| Compound | Space group | System | Method | Remark | Result |
|---|---|---|---|---|---|
| HfMo2VO8 | C222, no. 21 | - | PET-OMat-S (machine-learned potential) | not the ground state | Voigt–Reuss–Hill shear modulus 31.25 GPa; aggregate Young's modulus Y (VRH) 88.42 GPa; Hill-averaged Poisson ratio 0.415; longitudinal acoustic velocity (polycrystalline average) 6.067 km/s; vt (polycrystal) 2.318 km/s; Debye temperature from elastic constants 332.3 K |
| TiTa3Nb2C3 | P3m1, no. 156 | - | PET-OMat-S (machine-learned potential) | - | Voigt–Reuss–Hill shear modulus 92.29 GPa; aggregate Young's modulus Y (VRH) 241.3 GPa; c11 394.0 GPa; c12 109.9 GPa; c13 115.8 GPa; c33 404.9 GPa |
| Pt5ZnSi | P4/mmm, no. 123 | - | r2SCAN | - | Voigt–Reuss–Hill shear modulus 79.44 GPa; aggregate Young's modulus Y (VRH) 213.5 GPa; c11 313.1 GPa; c12 208.8 GPa; c13 175.5 GPa; c33 304.8 GPa |
| Zr4IrCu | Cmmm | - | MACE-MPA-0 (machine-learned potential) | - | Voigt–Reuss–Hill shear modulus 50.74 GPa; aggregate Young's modulus Y (VRH) 136.2 GPa; Hill-averaged Poisson ratio 0.342; longitudinal acoustic velocity (polycrystalline average) 4.891 km/s; vt (polycrystal) 2.398 km/s; Debye temperature from elastic constants 298.1 K |
| WBC | P2/m | 1 + 1 superlattice | PET-OMAD-S (machine-learned potential) | - | Voigt–Reuss–Hill shear modulus 254.1 GPa; aggregate Young's modulus Y (VRH) 617.3 GPa; Hill-averaged Poisson ratio 0.215; longitudinal acoustic velocity (polycrystalline average) 7.355 km/s; vt (polycrystal) 4.434 km/s; Debye temperature from elastic constants 705.6 K |
| MgCd3Se4 | Cm, no. 8 | - | PBEsol | - | Voigt–Reuss–Hill shear modulus 14.66 GPa; aggregate Young's modulus Y (VRH) 40.13 GPa; max. Γ phonon freq. (computed cell) 277.3 cm⁻¹; ΔH_mix relative to CdSe (P63mc) and MgSe (P63mc) 2.619 meV/atom; Hill-averaged Poisson ratio 0.368; longitudinal acoustic velocity (polycrystalline average) 3.726 km/s |
| Rh4Ni | C2/m, no. 12 | - | PET-OMat-S (machine-learned potential) | - | Voigt–Reuss–Hill shear modulus 129.5 GPa; aggregate Young's modulus Y (VRH) 327.6 GPa; c11 431.4 GPa; c12 147.2 GPa; c13 128.5 GPa; c33 420.3 GPa |
| FeCoNi2 | P4/mmm | - | MACE-MPA-0 (machine-learned potential) | - | Voigt–Reuss–Hill shear modulus 97.97 GPa; aggregate Young's modulus Y (VRH) 252.5 GPa; c11 276.4 GPa; c12 173.0 GPa; c13 147.1 GPa; c33 302.9 GPa |
| Mg2Pb2Se3Te | P1, no. 1 | - | PET-MAD-S 1.6 (machine-learned potential) | - | Voigt–Reuss–Hill shear modulus 19.42 GPa; aggregate Young's modulus Y (VRH) 50.26 GPa; Hill-averaged Poisson ratio 0.294; longitudinal acoustic velocity (polycrystalline average) 3.232 km/s; vt (polycrystal) 1.746 km/s; Debye temperature from elastic constants 193.5 K |
| Hg3STe2 | P3m1 | - | PBEsol | - | Voigt–Reuss–Hill shear modulus 13.45 GPa; aggregate Young's modulus Y (VRH) 36.72 GPa; c11 67.21 GPa; c12 34.80 GPa; c13 31.86 GPa; c33 76.22 GPa |
| Sc9NiPd2 | Immm | - | PET-OMat-S (machine-learned potential) | - | Voigt–Reuss–Hill shear modulus 32.66 GPa; aggregate Young's modulus Y (VRH) 83.45 GPa; max. Γ phonon freq. (computed cell) 240.1 cm⁻¹; ΔH_mix relative to Sc3Ni (Immm) and Sc3Pd (Immm) 5.630 meV/atom; Hill-averaged Poisson ratio 0.277; longitudinal acoustic velocity (polycrystalline average) 4.862 km/s |
| Sr6ZrO8 | Fm-3m, no. 225 | - | vdW-DF3-opt2 | - | Voigt–Reuss–Hill shear modulus 58.32 GPa; aggregate Young's modulus Y (VRH) 144.3 GPa; c11 175.2 GPa; c12 49.66 GPa; c44 55.54 GPa |